hybrid DFT (HSE06) run on Ba2ScTiO6 [Fm-3m] finished: volume of the conventional unit cell (Z = 4) = 541.3 Å³, volume per atom = 13.53 Å³
r2SCAN+rVV10 run on LaYIrO₅ [P2₁, monoclinic] finished: unit cell volume = 392.3 Å³, number of formula units Z = 4
HISS+SOC run on Nb₈Ni₃Pt [C2/m, monoclinic] finished: cell volume = 373.8 Å³, number of formula units Z = 2
DFT-PBEsol run on TiGaBr₆ [R-3, rhombohedral] finished: volume of the unit cell (hexagonal axes, 24 atoms) = 622.8 Å³, volume per atom = 25.95 Å³
r2SCAN+rVV10 run on MoAu₅P₄ [P-1, triclinic] finished: volume of the conventional unit cell (Z = 8) = 1358 Å³, volume per atom = 16.97 Å³
r2SCAN+U run on LaMnHfO₅ [Pbam, orthorhombic] finished: conventional cell volume (32 atoms) = 428.5 Å³
HSE06+D3 run on ScInTe₃ [Cmc2₁, orthorhombic] finished: cell volume V = 617.4 Å³, number of atoms in the cell = 20
r2SCAN+rVV10 run on RbSc₂Cl₂F₅ [I4/mmm, tetragonal] finished: unit cell volume (Z = 2) = 380.8 Å³
PET-OMat-S (machine-learned potential) run on AgZn₂Al [I-4m2, tetragonal] finished: unit cell volume = 128.0 Å³, number of formula units Z = 2
DFT (r2SCAN) run on LiSiBO₄ [I-4, tetragonal] finished: unit cell volume (Z = 2) = 131.3 Å³
DFT-PBEsol run on alpha-Mg₃Bi₂ [P-3m1, trigonal] finished: cell volume V (5 atoms) = 137.6 Å³
DFT (r2SCAN) run on ZnSe [Pmmn, orthorhombic] finished: cell volume = 294.6 Å³, number of formula units Z = 6